First-principles data

Crystal & Space group & Theory & Result \\
\hline
AlSe (aluminum monoselenide) & #194 & r2SCAN+rVV10 & cell volume 200.3 Å³; number of formula units Z 4 \\
SrCr4N4 & I4/m & r²SCAN & cell volume (Z = 2) 198.2 Å³; volume per atom 11.01 Å³ \\
Fe6Ga2B & #189 & r²SCAN & cell volume 104.5 Å³; number of formula units Z 1 \\
ZnSe2O5 & Pbcn & r²SCAN & cell volume (Z = 4) 429.8 Å³ \\